Computed values

With r²SCAN, we obtain for Th4Cr2Co2Si6CSe2 (I4/mmm) a mass per unit volume of 8.02 g/cc, an energy relative to competing phases of 35 meV atom⁻¹, an E_coh of 5.62 eV/atom and an electronic DOS g(EF) of 0.34 per eV per atom.

With r²SCAN, we obtain for DyIr3B2 (P6/mmm) an elastic stiffness constant C11 of 480 GPa, an elastic stiffness constant C12 of 131 GPa, an elastic stiffness constant C13 of 207 GPa, an elastic stiffness constant C33 of 350 GPa and an elastic stiffness constant C44 of 137 GPa.